BCNa (space group #194) by DFT-HSE06 => cell volume V 56.67 Å³, number of atoms in the cell 6
Ba6IrPd (space group C2/m) by r²SCAN+rVV10 => cell volume V 772.0 Å³, number of formula units Z 2, volume per atom 48.25 Å³
Ge3Mg8O16Si (space group #6) by DFT-PBEsol => cell volume V 301.7 Å³, number of formula units Z 1
Ag2MgS4Ti (space group #82) by DFT-HSE06 => cell volume V 365.3 Å³, number of atoms in the cell 16
C2SiZr (space group #186) by PET-OMat-S (machine-learned potential) => cell volume V (Z = 2) 108.5 Å³
magnesium nitride (space group #167) by SevenNet-0 (machine-learned potential) => cell volume V (hexagonal axes, Z = 6) 367.1 Å³
Ga2PSb (space group C2/m) by optB86b-vdW => cell volume V 162.7 Å³, number of formula units Z 2, volume per atom 20.33 Å³
ordered In0.6Al0.4P (space group #160) by DFT-PBE => cell volume V (hexagonal axes) 722.0 Å³, number of atoms in the cell 30
Se5TaV (space group #6) by PET-MAD-S 1.6 (machine-learned potential) => cell volume V 218.2 Å³, number of formula units Z 1, volume per atom 31.17 Å³
Br2Ir3Se6 (space group #148) by DFT-r2SCAN => cell volume V (hexagonal axes, Z = 3) 687.7 Å³
alpha-tin by PET-MAD-S 1.6 (machine-learned potential) => cell volume V 285.0 Å³, number of atoms in the cell 8, volume per atom 35.63 Å³
chalcopyrite AlGaP2 by GFN1-xTB (tight binding) => cell volume V 350.6 Å³, number of formula units Z 4
Hf5InMn4 (space group #123) by DFT-r2SCAN => cell volume V 178.0 Å³, number of atoms in the cell 10
CoCrFe2Ni8 (space group #123) by MACE-MPA-0 (machine-learned potential) => cell volume V 133.9 Å³, number of atoms in the cell 12, volume per atom 11.16 Å³
F6KNaRbTl (space group #4) by HSEsol => cell volume V (Z = 2) 349.2 Å³
Li7O6V (space group #146) by PET-OMat-S (machine-learned potential) => cell volume V (hexagonal axes, 42 atoms) 371.5 Å³
Au6In2Sn (space group #12) by WC (remark: doubtful: it relaxed to a cell whose proportions differ from the given one's by over 8%) => cell volume V 348.8 Å³, number of formula units Z 2
PbSe2Sn (space group #123) by PET-MAD-S 1.6 (machine-learned potential) => cell volume V 114.2 Å³, number of formula units Z 1, volume per atom 28.55 Å³
ordered In0.5Al0.5N (space group #8) by PET-OMAD-S (machine-learned potential) => cell volume V (16 atoms) 205.1 Å³
BiFeV (space group #194) by DFT (LDA) (remark: doubtful) => cell volume V 89.50 Å³, number of formula units Z 2
InSSiTe2 (space group #5) by PET-OMat-S+D3(BJ) (machine-learned potential) => cell volume V 552.7 Å³, number of atoms in the cell 20
Au3CuLi16 (space group #87) by DFT-PBEsol => cell volume V (Z = 2) 624.3 Å³, volume per atom 15.61 Å³
thallium(I) sulfide (space group #146) by DFT-PBE => cell volume V (hexagonal axes) 2663 Å³, number of formula units Z 27
Al3Ir2 (space group #164) by DFT-r2SCAN => cell volume V 77.50 Å³, number of atoms in the cell 5
AsIn5N2P2 (space group #44) by DFT (LDA) => cell volume V 419.1 Å³, number of formula units Z 2
Cu9LaSn4 (space group #140) by DFT-r2SCAN => cell volume V (Z = 4) 911.7 Å³, volume per atom 16.28 Å³
LiCoRh2F12 (space group R-3) by r²SCAN+U+rVV10 => cell volume V (hexagonal axes) 554.4 Å³, number of atoms in the cell 48, volume per atom 11.55 Å³
Cu2GeS3SeZn (space group #8) by SevenNet-l3i5 (machine-learned potential) => cell volume V (Z = 2) 317.7 Å³
LaO9Ta3 (space group #11) by DFT-HSE06 => cell volume V 385.1 Å³, number of atoms in the cell 26
La3IrO7 (space group Cmcm) by DFT-r2SCAN => cell volume V (Z = 4) 638.4 Å³, volume per atom 14.51 Å³
CaPd2Ga (space group Fm-3m) by DFT-r2SCAN => cell volume V 278.1 Å³, number of formula units Z 4
B2Fe5P (space group #140) by DFT-PBE => cell volume V (Z = 4) 305.6 Å³